According to r²SCAN+rVV10, Ba2(OH)4·3H2O (Pm) has a volumetric mass density of 3.51 g/cc, an E_compound − E_competing phases of 41 meV/atom and a cohesive energy of 4.04 eV/atom.
According to r²SCAN+rVV10, Br3 Cd1 In1 (Pnma) has an enthalpy of formation of -0.9 eV/atom.